First-principles data

With r2SCAN meta-GGA, we obtain for Ag5BS4 (Pmmn) an average on-site force constant of Ag of 60 N/m, an average on-site force constant of B of 210 N/m and an average on-site force constant of S of 146 N/m.